First-principles data

[r2SCAN meta-GGA] Ni2TbSb2 [No. 139]: unit cell volume = 194.3 Å³, number of formula units Z = 2